Calculated properties

## In₂HfN₂ (space group R3̄m)
HSE06+D3(BJ) results
min. optical phonon freq. at Γ (imag. as negative): 25.60 cm^-1

## Pd₅AuBi₄ (space group I4)
r2SCAN meta-GGA results
interband part of Im ε(ω) at a photon energy of 0.5 eV: 114
interband part of Im ε(ω) at a photon energy of 0.75 eV: 66
interband part of Im ε(ω) at a photon energy of 1 eV: 54
interband part of Im ε(ω) at a photon energy of 1.25 eV: 50
interband part of Im ε(ω) at a photon energy of 1.5 eV: 41
interband part of Im ε(ω) at a photon energy of 2 eV: 26

## Rh₃Be₅ (space group Cmmm)
r2SCAN meta-GGA results
reflectivity for light of wavelength 450 nm: 51 %
reflectivity for light of wavelength 550 nm: 52 %
reflectivity for light of wavelength 633 nm: 56 %
reflectivity for light of wavelength 650 nm: 56 %

## K₃CaMg₂F₉ (space group P3̄m1)
HSE06 hybrid DFT results
computed smallest direct band-gap energy E_g,dir: 9.25 eV
computed energy gap including spin-orbit interaction: 9.14 eV